Calculated properties

r2SCAN run on LuIr2B2 (P6_222, hexagonal) finished: density = 13.55 g cm⁻³, energy above the convex hull of competing phases = 27 meV per atom, cohesive energy = 6.97 eV per atom, DOS at the Fermi level = 0.32 per eV per atom
r2SCAN run on Mn5VN4 (Cmmm, orthorhombic) finished: density = 5.99 g cm⁻³, energy above the convex hull of competing phases = 86 meV per atom, cohesive energy = 4.62 eV per atom, DOS at the Fermi level = 0.47 per eV per atom
PBEsol run on LaMnPt (Pnma, orthorhombic) finished: density = 10.30 g cm⁻³, DOS at the Fermi level = 0.87 per eV per atom
r2SCAN run on Si2BON3 (Pmn2_1, orthorhombic) finished: density = 2.38 g cm⁻³, energy above the convex hull of competing phases = 79 meV per atom, cohesive energy = 6.30 eV per atom
r2SCAN run on Li5NpO6 (C2/m) finished: density = 5.38 g cm⁻³, energy above the convex hull of competing phases = -12 meV per atom, cohesive energy = 4.90 eV per atom
r2SCAN+U run on TlCrO2 (R-3m, rhombohedral) finished: density = 9.15 g cm⁻³, energy above the convex hull of competing phases = 113 meV per atom, DOS at the Fermi level = 0.24 per eV per atom
r2SCAN run on U2Hf (P6/mmm, hexagonal), no spin finished: density = 17.82 g cm⁻³, cohesive energy = 5.68 eV per atom, DOS at the Fermi level = 1.57 per eV per atom
r2SCAN run on TeO2 (P3_121, trigonal) finished: density = 5.60 g cm⁻³, energy above the convex hull of competing phases = -61 meV per atom, cohesive energy = 3.71 eV per atom [lab value: TeO2 (P41212): cohesive energy 3.57 eV per atom (heats of formation); TeO2 (paratellurite, P41212): density 6.018 g/cm³ (298 K, X-ray diffraction)]
r2SCAN run on Tl2AlF5 (P4/mmm, tetragonal) finished: density = 6.06 g cm⁻³, energy above the convex hull of competing phases = 12 meV per atom, cohesive energy = 4.44 eV per atom
r2SCAN run on KNa2Ag3P2 (R-3m, rhombohedral) finished: density = 4.22 g cm⁻³, energy above the convex hull of competing phases = -4 meV per atom, cohesive energy = 2.67 eV per atom
r2SCAN run on Sr4SiI3Br (C2/m, monoclinic) finished: density = 3.77 g cm⁻³, energy above the convex hull of competing phases = 53 meV per atom, cohesive energy = 3.42 eV per atom
r2SCAN+rVV10 run on LaGa2 (P6/mmm, hexagonal) finished: density = 6.52 g cm⁻³, energy above the convex hull of competing phases = -72 meV per atom, cohesive energy = 4.26 eV per atom, DOS at the Fermi level = 0.45 per eV per atom
r2SCAN+rVV10 run on Na3TbCl6 (P-3c1, trigonal) finished: density = 2.89 g cm⁻³, energy above the convex hull of competing phases = 15 meV per atom
r2SCAN+U run on Y2Mn3O6 (P-1, triclinic) finished: density = 4.85 g cm⁻³, energy above the convex hull of competing phases = 109 meV per atom
r2SCAN+D4 run on Cu3GaBr2Cl4 (P31m, trigonal) finished: density = 3.88 g cm⁻³, energy above the convex hull of competing phases = 62 meV per atom
r2SCAN+rVV10 run on LiAsTe2 (I41/amd) finished: density = 5.65 g cm⁻³, energy above the convex hull of competing phases = 69 meV per atom, cohesive energy = 2.80 eV per atom, DOS at the Fermi level = 0.15 per eV per atom